r2SCAN+U run on Gd3UO4Cl4 (#25) finished: magnitude of the Gd spin magnetic moment with spin-orbit coupling = 6.81 Bohr magnetons, magnitude of the U spin magnetic moment with spin-orbit coupling = 2.31 Bohr magnetons
r2SCAN+rVV10 run on Fr2AgCl4 (P4/mmm) finished: magnitude of the Ag spin magnetic moment with spin-orbit coupling = 0.37 Bohr magnetons
r2SCAN+rVV10 run on SrAgMnTe3 (#11) finished: magnitude of the Mn spin magnetic moment with spin-orbit coupling = 4.20 Bohr magnetons, total ms (with SOC) = 4.10 μB per formula unit
r2SCAN+U run on MgMnSnF6 (P312) finished: magnitude of the Mn spin magnetic moment with spin-orbit coupling = 4.26 Bohr magnetons, total ms (with SOC) = 5.00 μB per formula unit
r2SCAN+U run on MnIrAsO6 (#163) finished: magnitude of the Mn spin magnetic moment with spin-orbit coupling = 4.14 Bohr magnetons, magnitude of the Ir spin magnetic moment with spin-orbit coupling = 0.62 Bohr magnetons, total ms (with SOC) = 3.15 μB per formula unit
DFT-r2SCAN run on TiTaNbW (#216) finished: magnitude of the Ti spin magnetic moment with spin-orbit coupling = 0.69 Bohr magnetons
DFT-r2SCAN run on Li2MnHfS4 (P2/m) finished: magnitude of the Mn spin magnetic moment with spin-orbit coupling = 4.33 Bohr magnetons
r2SCAN+U+rVV10 run on FeI2Br (#44) finished: magnitude of the Fe spin magnetic moment with spin-orbit coupling = 3.76 Bohr magnetons, magnitude of the I spin magnetic moment with spin-orbit coupling = 0.21 Bohr magnetons, magnitude of the Br spin magnetic moment with spin-orbit coupling = 0.16 Bohr magnetons
r2SCAN+U run on Cs2TlWF6 (#225) finished: magnitude of the W spin magnetic moment with spin-orbit coupling = 1.48 Bohr magnetons, total ms (with SOC) = 2.96 μB per formula unit
r2SCAN+U run on RbIn2PuI6 (#146) finished: magnitude of the Pu spin magnetic moment with spin-orbit coupling = 4.77 Bohr magnetons, total ms (with SOC) = 4.86 μB per formula unit
DFT-r2SCAN run on Fe7PtN2 (#225) finished: magnitude of the Pt spin magnetic moment with spin-orbit coupling = 0.39 Bohr magnetons, total ms (with SOC) = 19.64 μB per formula unit
DFT-r2SCAN run on TaMn2Pt9 (#123) finished: magnitude of the Mn spin magnetic moment with spin-orbit coupling = 4.14 Bohr magnetons, total ms (with SOC) = 9.82 μB per formula unit